1. Cs2HF [P4/mmm]: PBEsol volume per atom 27.9 A^3/atom
2. ordered GaSe0.5S0.5 [P63mc, hexagonal], ultrathin sheet, 4 layers: PBE+D3(BJ) energy of cleavage 0.30 J/m2
3. CdSnF4 [Aem2, orthorhombic]: r²SCAN+rVV10 calculated density 5.91 g/cm³, signed distance to the hull of all other phases (positive above) 71 meV per atom, cohesive energy per atom 3.81 eV atom⁻¹
4. BaZn2Sb2 [P-3m1], no spin: r²SCAN volume per atom 29.1 A^3/atom
5. K2HoIO6 [Fm-3m, cubic]: PBE volume per atom 14.3 A^3/atom
6. CaMn6O10 [C2, monoclinic]: PBE+U calculated density 4.10 g/cm³
7. RbTiF5 [C2/m]: r²SCAN, of the electrons alone, at long wavelengths refractive index n 1.518, birefringence 0.036
8. Tl2HgBe2F8 [R-3m, rhombohedral]: r²SCAN+rVV10 enthalpy of formation -2.63 eV atom⁻¹
9. BiSbI2 [C2/m]: r²SCAN+rVV10, averaged at 300 K avg. mh* 0.56 m₀
10. YScS2 [I41/amd, tetragonal]: PBEsol enthalpy of formation -2.05 eV atom⁻¹
11. NaNbO3 [R3c], (11-20) surface, 10.8 Å film: LDA mean nearest-neighbour distance 1.954 Å, film thickness measured between the outermost atomic centers 10.09 Å, shortest interatomic distance 1.779 Å
12. TiMo [Pm-3m, cubic]: EAM (force field) polycrystalline P-wave velocity 6.327 km/s, polycrystalline shear wave velocity 3.425 km/s, Debye temperature derived from elastic moduli 448.2 K